Simulation summary

ordered In0.5Al0.5P (I-42d) by HSE06 hybrid DFT -> a-axis lattice constant 5.686 Å, unit-cell parameter c 11.32 Å, calculated density 3.697 g/cm^3, average nearest-neighbor distance 2.418 Å, shortest In nearest-neighbour distance 2.549 Å, longest In bond length in the first coordination shell 2.549 Å
La6As3PS2 (C2/m) by r2SCAN+rVV10 -> interband part of Im ε(ω) at a photon energy of 0.5 eV 1.5, interband part of Im ε(ω) at a photon energy of 0.75 eV 0.75, interband part of Im ε(ω) at a photon energy of 1 eV 0.40, interband part of Im ε(ω) at a photon energy of 1.25 eV 0.33, interband part of Im ε(ω) at a photon energy of 1.5 eV 0.55, interband part of Im ε(ω) at a photon energy of 2 eV 4.1
RbAlSbH (P3m1) by HSE06 hybrid DFT -> calculated direct band gap 2.374 eV
K4Ba2SnP4 (Cc) by r2SCAN+rVV10 shifted to the HSE06 gap -> refractive index extrapolated to infinite wavelength 2.52, high-frequency dielectric constant 6.36, refractive index n (λ = 589 nm) 2.89, birefringence in the long-wavelength limit 0.077, birefringence at a wavelength of 589 nm 0.112, energy at which direct absorption first reaches 1 per micrometre 1.61 eV